First-principles data

Task: estimate the r2SCAN meta-GGA result for orthorhombic CaPtSn (Pnma).
Answer: phonon contribution to the entropy (T = 50 K) 17.1 J/(mol K), phonon contribution to the entropy (T = 100 K) 47.7 J/(mol K), phonon contribution to the entropy (T = 200 K) 91.8 J/(mol K), phonon contribution to the entropy (T = 298 K) 120.0 J/(mol K), phonon contribution to the entropy (T = 600 K) 171.3 J/(mol K) and phonon contribution to the entropy (T = 1000 K) 209.4 J/(mol K)

Task: estimate the r2SCAN meta-GGA result for V5Mo5Cr2 (C2/m).
Answer: E_above_hull 70 meV per atom, cohesion energy 4.91 eV per atom, density of states at the Fermi level 0.64 per eV per atom, band-structure Sommerfeld coefficient γ_band 18.2 mJ/(mol K²) and D_calc 8.33 g/cm³

Q: What does r2SCAN+rVV10 give for cubic CaLa6Se8 (Fm-3m)?
A: The E_above_hull is 21 meV per atom, the cohesion energy is 5.57 eV per atom, the density of states at the Fermi level is 0.30 per eV per atom, the band-structure Sommerfeld coefficient γ_band is 10.5 mJ/(mol K²) and the D_calc is 5.64 g/cm³.

Task: estimate the r2SCAN meta-GGA result for orthorhombic Ti3Ir5 (Cmmm).
Answer: E_above_hull 0.0 meV per atom, cohesion energy 7.10 eV per atom, density of states at the Fermi level 0.46 per eV per atom, band-structure Sommerfeld coefficient γ_band 8.72 mJ/(mol K²), D_calc 15.69 g/cm³ and formation energy E_f calculated with spin–orbit coupling (SOC) -0.881 eV per atom